Simulation summary

Crystal & experiment & Method & Remark & Result \\
\hline
KF(100) [Fm$\bar{3}$m] grown on KPrO$_{2}$(10$\bar{1}$4) [R$\bar{3}$m] & - & r2SCAN+rVV10 & - & work of separation W$_{sep}$ 0.842 J m⁻²; minimum distance across the interface d$_{min}$ 2.57 Å; dipole potential step across the interface -0.479 eV \\
Hf$_{3}$AlN(001) [Cmcm] grown on PtSn(10$\bar{1}$0) [P6$_{3}$/mmc] & - & r2SCAN+rVV10 & - & work of separation W$_{sep}$ 2.68 J m⁻²; minimum distance across the interface d$_{min}$ 2.79 Å; Φ(Hf$_{3}$AlN) − Φ(PtSn) -0.85 eV \\
Fm-3m ThP(100) on P41212 TeO2(101) & - & r2SCAN+rVV10 & this method failed a lab check: work of separation & work of separation W$_{sep}$ 2.20 J m⁻² \\
Sb(0001) on LaInO3(001) (orthorhombic perovskite structure) & - & r2SCAN+rVV10 & this method failed a lab check: a work of adhesion's change between two substrates & work of separation W$_{sep}$ 0.50 J m⁻²; work of adhesion (capped at twice the metal surface energy) 0.50 J m⁻²; Young contact angle θ$_{Y}$ 49 ° \\
Cmcm TaB(010) on Fd-3m LaNi2(100) & - & r2SCAN+rVV10 & - & work of separation W$_{sep}$ 4.40 J m⁻²; minimum distance across the interface d$_{min}$ 2.10 Å; Φ(TaB) − Φ(LaNi$_{2}$) 1.24 eV \\
GaP(110) [F$\bar{4}$3m] grown on CaGeN$_{2}$(110) [I$\bar{4}$2d], lattice match 2 & - & r2SCAN+rVV10 & - & work of separation W$_{sep}$ 1.19 J m⁻²; minimum distance across the interface d$_{min}$ 1.90 Å; dipole potential step across the interface 1.52 eV \\
Pt(111) [Fm$\bar{3}$m] grown on VIr$_{3}$(111) [Pm$\bar{3}$m] & - & r2SCAN+rVV10 & - & work of separation W$_{sep}$ 4.89 J m⁻²; minimum distance across the interface d$_{min}$ 2.70 Å; Φ(Pt) − Φ(VIr$_{3}$) 0.259 eV \\
R-3m SnSb2Te4(0001) on Pnma Sb2S3(100) & - & r2SCAN+rVV10 & - & work of separation W$_{sep}$ 0.224 J m⁻²; minimum distance across the interface d$_{min}$ 3.61 Å; dipole potential step across the interface -0.0688 eV \\
W(110) [Im$\bar{3}$m] grown on PrMg$_{2}$(110) [Fd$\bar{3}$m] & - & r2SCAN+rVV10 & - & work of separation W$_{sep}$ 2.97 J m⁻²; minimum distance across the interface d$_{min}$ 2.71 Å; Φ(W) − Φ(PrMg$_{2}$) 1.47 eV \\
P-3m1 MgAl2C2(0001) on F-43m ZnTe(110) & - & r2SCAN+rVV10 & - & work of separation W$_{sep}$ 0.55 J m⁻²; minimum distance across the interface d$_{min}$ 2.12 Å; dipole potential step across the interface -0.87 eV \\
C(0001) (graphite type) covered by Au(001) & Au on C (diamond): work of adhesion 0.12 J/m² (liquid metal, contact angle) & r2SCAN+rVV10 & this method failed its lab check & work of separation W$_{sep}$ 0.49 J m⁻²; work of adhesion (capped at twice the metal surface energy) 0.49 J m⁻²; Young contact angle θ$_{Y}$ 130 ° \\
Ti$_{9}$Se$_{2}$(010) [Pbam] grown on TaNi$_{2}$(001) [I4/mmm] & - & r2SCAN+rVV10 & - & work of separation W$_{sep}$ 3.37 J m⁻²; minimum distance across the interface d$_{min}$ 2.25 Å; Φ(Ti$_{9}$Se$_{2}$) − Φ(TaNi$_{2}$) -1.18 eV \\
Ti(0001) on TaN-ended Ta2N(10−11) (ε-Fe2N structure) & - & r2SCAN+rVV10 & this method failed its lab check & work of separation W$_{sep}$ 4.49 J m⁻²; work of adhesion (capped at twice the metal surface energy) 4.49 J m⁻²; Young contact angle θ$_{Y}$ 30 ° \\
CuAl$_{2}$(101) [I4/mcm] grown on MoTe$_{2}$(001) [P2$_{1}$/m] & - & r2SCAN+rVV10 & - & work of separation W$_{sep}$ 0.63 J m⁻²; minimum distance across the interface d$_{min}$ 2.64 Å; Φ(CuAl$_{2}$) − Φ(MoTe$_{2}$) -0.04 eV \\
Ir$_{3}$Si$_{4}$(100) [Pnma] grown on Zn$_{2}$SnO$_{4}$(011) [Imma] [spinel (111)] & - & r2SCAN+rVV10 & this method failed a lab check: work of separation & work of separation W$_{sep}$ 3.52 J m⁻² \\
CaTe(100) [Fm$\bar{3}$m] grown on Ca$_{4}$Sb$_{2}$O(001) [I4/mmm] & - & r2SCAN+rVV10 & - & work of separation W$_{sep}$ 1.03 J m⁻²; minimum distance across the interface d$_{min}$ 3.05 Å; dipole potential step across the interface 0.280 eV \\
Zr$_{5}$Te$_{6}$(10$\bar{1}$1) [P$\bar{3}$m1] grown on PtAs$_{2}$(100) [Pa$\bar{3}$] & - & r2SCAN+rVV10 & this method failed a lab check: work of separation & work of separation W$_{sep}$ 1.11 J m⁻² \\
Ti$_{2}$AlN(0001) [P6$_{3}$/mmc] grown on Bi$_{2}$Se$_{3}$O$_{10}$(100) [C2/c] & - & r2SCAN+rVV10 & this method failed a lab check: work of separation & work of separation W$_{sep}$ 7.14 J m⁻² \\
Cu(100) [Fm$\bar{3}$m] grown on CaSnO$_{3}$(010) [Pnma] & - & r2SCAN+rVV10 & this method failed a lab check: work of separation & work of separation W$_{sep}$ 1.78 J m⁻² \\
Li(110) [Im$\bar{3}$m] grown on Hf$_{5}$Ge$_{3}$(10$\bar{1}$0) [P6$_{3}$/mcm] & - & r2SCAN+rVV10 & - & work of separation W$_{sep}$ 1.90 J m⁻²; minimum distance across the interface d$_{min}$ 2.56 Å; Φ(Li) − Φ(Hf$_{5}$Ge$_{3}$) -1.09 eV \\
Bi$_{2}$Al$_{4}$O$_{9}$(100) [Pbam] grown on WSe$_{2}$(0001) [P6$_{3}$/mmc] & - & r2SCAN+rVV10 & - & work of separation W$_{sep}$ 0.15 J m⁻²; minimum distance across the interface d$_{min}$ 3.50 Å; dipole potential step across the interface 0.09 eV \\
F-43m AlP(110) on P-31m BaSb2O6(10-11) & - & r2SCAN+rVV10 & - & work of separation W$_{sep}$ 1.57 J m⁻²; minimum distance across the interface d$_{min}$ 1.77 Å; dipole potential step across the interface 0.899 eV \\
bilayer Nb3Br8 & - & r2SCAN+rVV10 & - & ideal work of separation 0.223 J m⁻²; tangential stiffness 8.5 GPa/nm; vdW gap between facing atomic planes 3.206 Å \\
P4/nmm Ta2Se(001) on I4/mmm TiAl3(001) & - & r2SCAN+rVV10 & - & work of separation W$_{sep}$ 1.22 J m⁻²; minimum distance across the interface d$_{min}$ 2.46 Å; Φ(Ta$_{2}$Se) − Φ(TiAl$_{3}$) -0.537 eV \\